Calculated properties

| Compound | Symmetry | Method | Critical tensile strain εc at peak stress [%] | [100] ideal tensile strength [GPa] |
|---|---|---|---|---|
| V2WMo | Fm-3m | r2SCAN meta-GGA | 20 | 31.3 |